First-principles data

Crystal; Space group; System; Method; Remark; Result; lab value
rutile tin dioxide; -; +1.2% shear strain between [001] and [110]; PET-MAD-S 1.6+D3(BJ) (machine-learned potential); -; lowest optical phonon at the zone centre (negative if imaginary) 110.3 cm⁻¹; -
Al4P3As; P-4m2; -; r2SCAN meta-GGA; -; "lowest optical phonon at the zone centre (negative if imaginary) 103.4 cm⁻¹; mean lattice thermal conductivity at 300 K 55.53 W/(m K); lattice thermal conductivity across the c axis at 300 K 63.14 W/(m K); lattice thermal conductivity along the c axis at 300 K 40.30 W/(m K); mean lattice thermal conductivity at 300 K with a single isotope of each element 55.53 W/(m K)"; -
HfTiLi; P4/nmm; -; r2SCAN meta-GGA; -; lowest optical phonon at the zone centre (negative if imaginary) 54.93 cm⁻¹; -
SrAuCuSi2; I-4m2; -; HSE06 hybrid DFT; -; lowest optical phonon at the zone centre (negative if imaginary) 73.78 cm⁻¹; -
CrAlH6; R-3; -; HSE06 hybrid DFT; -; lowest optical phonon at the zone centre (negative if imaginary) 282.3 cm⁻¹; -
fluorite-type nickel disilicide; -; +1% biaxial strain in the (001) plane; DFT (PBEsol); -; "lowest optical phonon at the zone centre (negative if imaginary) 304.2 cm⁻¹; resistivity from phonons at 300 K (in the basal plane) 10.71 μΩ cm; resistivity from phonons at 300 K (along c) 11.35 μΩ cm; electron-phonon coupling constant λ 0.271; electrons' mean free path at 300 K 13.39 nm"; unstrained NiSi2 (Fm-3m): resistivity = 50 μΩ cm (approximate), resistivity = 50 μΩ cm (approximate value, silicide formed at 750 C)
ScBiOS2; Ima2; -; SevenNet-0 (machine-learned potential); -; lowest optical phonon at the zone centre (negative if imaginary) -110.6 cm⁻¹; -
Fe5PtZnNi3; P4mm; -; PET-OMat-S (machine-learned potential); -; lowest optical phonon at the zone centre (negative if imaginary) 55.11 cm⁻¹; -
Cs2ZnCl4; I4/mmm; -; DFT (PBEsol); -; "lowest optical phonon at the zone centre (negative if imaginary) 21.38 cm⁻¹; mean electronic relative permittivity 3.113; long-wavelength refractive index (mean over directions) 1.764; birefringence (extraordinary less ordinary index) -0.054"; Cs2ZnCl4 (Pnma): refractive index = 1.59 (at 589 nm, middle principal value)
vanadium monosulfide; Pnma; +1% biaxial strain in the (001) plane, other dimensions held; CHGNet 0.3.0 (machine-learned potential); -; lowest optical phonon at the zone centre (negative if imaginary) 104.8 cm⁻¹; -
Mn3Mo; Immm; -; SevenNet-0 (machine-learned potential); doubtful: it relaxed to a cell whose proportions differ from the given one's by over 8%; lowest optical phonon at the zone centre (negative if imaginary) 84.32 cm⁻¹; -
Ti6Al3CN2; C2/m; -; HSE12s; -; lowest optical phonon at the zone centre (negative if imaginary) 195.2 cm⁻¹; -
Sr2AsI; R-3m; +1.5% uniaxial strain along [1-100]; HSE06 hybrid DFT; -; lowest optical phonon at the zone centre (negative if imaginary) 50.48 cm⁻¹; -
Hf3TiIr4; Imm2; -1% biaxial strain in the (100) plane; DFT (PBEsol); -; lowest optical phonon at the zone centre (negative if imaginary) 67.71 cm⁻¹; -
In3AlSb2As2; C2; at 0.5 GPa; SevenNet-l3i5 (machine-learned potential); -; lowest optical phonon at the zone centre (negative if imaginary) 46.38 cm⁻¹; -
Ni2InSn2; P3m1; -; PET-OMat-S (machine-learned potential); -; lowest optical phonon at the zone centre (negative if imaginary) 73.32 cm⁻¹; -
Hf4Ru; I4/m; -; r2SCAN meta-GGA; -; lowest optical phonon at the zone centre (negative if imaginary) 52.43 cm⁻¹; -
Al4NAs2Sb; I-4; -; DFT-LDA; -; lowest optical phonon at the zone centre (negative if imaginary) 100.5 cm⁻¹; -
TaW2Ru; C2/m; -; SevenNet-l3i5 (machine-learned potential); -; lowest optical phonon at the zone centre (negative if imaginary) 63.45 cm⁻¹; -
InGaS2Se; Cmc21; -1.5% uniaxial strain along [010]; DFT-LDA; -; lowest optical phonon at the zone centre (negative if imaginary) 39.69 cm⁻¹; -
Ba2IrO4; I4/mmm; -1.5% uniaxial strain along [110]; MACE-MPA-0 (machine-learned potential); -; lowest optical phonon at the zone centre (negative if imaginary) 78.35 cm⁻¹; -
Cd3Al3Sb3SO2; Cm; -; r2SCAN meta-GGA; -; lowest optical phonon at the zone centre (negative if imaginary) 49.00 cm⁻¹; -
manganese ditelluride; P63/mmc; -; DFT-LDA; not the ground state; lowest optical phonon at the zone centre (negative if imaginary) 29.17 cm⁻¹; -
LaP2O4I; P4/mmm; -; HSE06 hybrid DFT; -; lowest optical phonon at the zone centre (negative if imaginary) -538.8 cm⁻¹; -
Nb6CN2; P312; -; PET-OMAD-S (machine-learned potential); -; lowest optical phonon at the zone centre (negative if imaginary) 114.8 cm⁻¹; -
Ge3Si7; R3m; +0.75% biaxial strain in the (0001) plane; Tersoff (force field); -; lowest optical phonon at the zone centre (negative if imaginary) 69.73 cm⁻¹; -
IrCo3GeSi3; R3; -; PET-OMat-S (machine-learned potential); -; lowest optical phonon at the zone centre (negative if imaginary) 106.5 cm⁻¹; -
Sc5Co4Ni; P4/mmm; -; SevenNet-l3i5 (machine-learned potential); -; lowest optical phonon at the zone centre (negative if imaginary) 46.29 cm⁻¹; -
HfPt4Se9Te; P3m1; +0.8% biaxial strain in the (0001) plane; rVV10; -; lowest optical phonon at the zone centre (negative if imaginary) 17.38 cm⁻¹; -
gamma-gallium selenide; -; +1% uniaxial strain along [1-100]; SevenNet-l3i5+D3(BJ) (machine-learned potential); -; lowest optical phonon at the zone centre (negative if imaginary) 46.00 cm⁻¹; -
Sc2Se; I4/mmm; on the lattice of Sc2Te; DFT (PBEsol); -; lowest optical phonon at the zone centre (negative if imaginary) 97.95 cm⁻¹; -
LaLuNb2O8; Cm; -; r2SCAN meta-GGA; -; "lowest optical phonon at the zone centre (negative if imaginary) 53.99 cm⁻¹; mean electronic relative permittivity 4.838; long-wavelength refractive index (mean over directions) 2.200"; -